Within r2SCAN+rVV10, Pnma Ca2SiO4(010) on Pca21 HfO2(210) is found to have a work of interfacial separation of 2.46 J/m2, a minimum interfacial distance of 2.02 angstrom and an interface dipole barrier of -1.18 eV.

Within r2SCAN+rVV10, Na3Mn2UTe6 (space group #12) is found to have an electronic density of states N(E_F) with SO coupling of 0.07 per eV per atom.

TaVB4 (space group #71) was studied in r²SCAN, where its tantalum 5d density of states at the Fermi energy per eV per tantalum atom equals 0.33, its vanadium 3d density of states at the Fermi energy per eV per vanadium atom equals 0.90 and its boron 2p density of states at the Fermi energy per eV per boron atom equals 0.064.

Within r2SCAN+rVV10, I-43d Bi4Ge3O12(110) on Ama2 Sr2GeSe4(100) is found to have a minimum interfacial distance of 2.33 angstrom and an interface dipole barrier of 1.14 eV.

alpha-ZrI2 (space group #11) was studied in r2SCAN+SOC (remark: The undoped crystal's own electrons and holes change the coefficient by 10 μV/K or more up to 10¹⁸ per cm³ at 300 K, up to 10²⁰ at 600 K and up to 10²⁰ at 900 K, and the second set's often at heavier doping and lower temperature too. Those values, of which some even have their sign reversed, hang on the gap, and on giving electrons and holes the same relaxation time. r2SCAN usually makes a gap too narrow), where its Seebeck coefficient at zero doping and T = 600 K equals -36 μV/K and its Seebeck coefficient at zero doping and T = 900 K equals -48 μV/K.

Within r²SCAN, Sc5Zr4N10 (space group #12) is found to have an ε″ (interband, 3 eV) of 6.9 and an ε″ (interband, 5 eV) of 6.2.

CuSn(NH3)2(OH)6 (space group #2) was studied in r2SCAN+rVV10, where its mean force-constant self-term for N equals 830 N/m, its mean force-constant self-term for H equals 259 N/m, its mean force-constant self-term for Cu equals 231 N/m, its mean force-constant self-term for Sn equals 456 N/m and its mean force-constant self-term for O equals 368 N/m.

Within GGA-PBEsol, HfLi2AgAuHg (space group #7) (2:2 superlattice) is found to have an enthalpy of formation of -0.21 eV/atom.

Na3Zn2PdO6 (space group C2/m) was studied in r²SCAN, where its DOS(E_F) equals 0.61 per eV per atom.

Bi(Sn) (site 1 of 3) in Ca2IrPd3Sn4 (space group #115) (1 out of 16) was studied in r²SCAN, where its length of lattice vector a equals 4.426 angstrom, its c-axis lattice parameter equals 11.29 angstrom, its ⟨d_NN⟩ (dopant site, 4-fold coordination) equals 2.818 angstrom and its relative variation of the volume per atom equals 1.091 %.

Rb4Pu3HfS8 (space group #166) was studied in r2SCAN+rVV10, where its enthalpy of formation equals -1.88 eV/atom.

Within r²SCAN, Ca2Ir3O8 (space group #12) (non-spin-polarized) is found to have a ρ_calc of 7.73 g/cc, an atomization energy per atom of 5.33 eV/atom and an electronic density of states at the Fermi level N(E_F) of 0.781 per eV per atom.

Within r²SCAN, Pd6AgGa (space group #123) is found to have an ε″ (interband, 3 eV) of 9.4 and an ε″ (interband, 5 eV) of 5.6.

Mn2Co2Ni2InAl (space group #115) was studied in r²SCAN, where its C11 equals 307 GPa, its C12 equals 49.7 GPa, its C13 equals 126 GPa, its C33 equals 232 GPa, its C44 equals 131 GPa and its C66 equals 56.9 GPa.

La3Rh2Zn4 (space group C2/m) was studied in r²SCAN, where its C44 equals 14.7 GPa, its C55 equals 21.1 GPa, its C66 equals 17.5 GPa, its C15 equals -8.6 GPa, its C25 equals -13.1 GPa and its C35 equals -6.4 GPa.

Ga2BiP (space group #122) was studied in r2SCAN+rVV10, where its C11 equals 101 GPa, its C12 equals 43.4 GPa, its C13 equals 46.3 GPa, its C33 equals 97.2 GPa, its C44 equals 51.2 GPa and its C66 equals 47.7 GPa.